Computed values

Calculations on Sn3AgY5 in P6_3/mcm with r2SCAN meta-GGA yield a magnetic moment of 0.17 μB per atom.
Calculations on Fe4TaHf3 in P4/mmm with DFT (PBEsol) yield a magnetic moment of 0.12 μB per atom.
With DFT-LDA, we obtain for MnAlSi in P4/nmm a magnetic moment of 0.57 μB per atom.
With r2SCAN meta-GGA, we obtain for V3WCr4 in P4/mmm a magnetic moment of 0.00 μB per atom.
Calculations on YPt7In2 in I4/mmm with r2SCAN meta-GGA yield a magnetic moment of 0.00 μB per atom.
Calculations on Rb2LiFeAs2 in Ibam with r²SCAN+rVV10 yield a magnetic moment of 0.00 μB per atom.
With TASK, we obtain for antifluorite K2ReCl6 in Fm-3m (+3% uniaxial strain along [001], other dimensions held) (remark: not the ground state) a magnetic moment of 0.33 μB per atom.
With r2SCAN meta-GGA, we obtain for BiPd2Ba in Pmmn a magnetic moment of 0.00 μB per atom.
With r2SCAN meta-GGA, we obtain for GaRh3As in P4/nmm a magnetic moment of 0.00 μB per atom.
Calculations on Al5NiFe in Amm2 with r2SCAN meta-GGA yield a magnetic moment of 0.00 μB per atom.
Calculations on NaAsSe2 in Pc with r²SCAN+rVV10 yield a magnetic moment of 0.00 μB per atom.
Calculations on HfSc4N4 in R-3m with r2SCAN meta-GGA yield a magnetic moment of 0.00 μB per atom.
Calculations on SnAgK2F8 in P-1 with r2SCAN meta-GGA yield a magnetic moment of 0.00 μB per atom.
With HSE06 hybrid DFT, we obtain for Rb2FeBr4 in I4/mmm (remark: not the ground state) a magnetic moment of 0.57 μB per atom.
Calculations on NaNbTeO6 in R3 with r2SCAN meta-GGA yield a magnetic moment of 0.00 μB per atom.
With r2SCAN meta-GGA, we obtain for GaSc2B2 in Pmma a magnetic moment of 0.00 μB per atom.
With DFT (PBEsol), we obtain for MoPd3 in Pm-3m a magnetic moment of 0.00 μB per atom.
With HSE06 hybrid DFT, we obtain for Fe2BaSi2 (100) in I4/mmm (film 8.1 angstroms in thickness) a magnetic moment of 0.98 μB per atom.
Calculations on ordered Ga0.5Al0.5Ge2As in R3m with r²SCAN+rVV10 yield a magnetic moment of 0.00 μB per atom.
Calculations on ZnAgTi2 in P4/mmm with r2SCAN meta-GGA yield a magnetic moment of 0.00 μB per atom.
Calculations on Ni8V (100) in I4/mmm (film 11.1 angstroms in thickness) with DFT (PBEsol) yield a magnetic moment of 0.27 μB per atom.
Calculations on Ga2Ru3FeMoSc in Cmme with DFT (PBEsol) (remark: the magnetic order is undecided) yield a magnetic moment of 0.04 μB per atom.
Calculations on Ir4Ce5 in Pnma with r2SCAN meta-GGA yield a magnetic moment of 0.38 μB per atom.
With r2SCAN meta-GGA, we obtain for MnNiGa in P63/mmc a magnetic moment of 1.33 μB per atom.
Calculations on Zn5Mn4 in I4/mmm with r2SCAN meta-GGA yield a magnetic moment of 0.00 μB per atom.
Calculations on Pd2PuSi2 in I4/mmm with r2SCAN meta-GGA yield a magnetic moment of 0.00 μB per atom.
Calculations on IrY8S3 in P6_3mc with r²SCAN+rVV10 yield a magnetic moment of 0.08 μB per atom.
Calculations on CuTaWO6 in P-421m with r²SCANh yield a magnetic moment of 0.00 μB per atom.
With revTPSS, we obtain for MnP-type PtSi a magnetic moment of 0.00 μB per atom.
With r2SCAN meta-GGA, we obtain for IrMn3Ta2 in R-3m a magnetic moment of 0.00 μB per atom.
Calculations on coesite (SiO2) with r2SCAN meta-GGA yield a magnetic moment of 0.00 μB per atom.
With r²SCAN+rVV10, we obtain for AuTeSe in P2/c a magnetic moment of 0.00 μB per atom.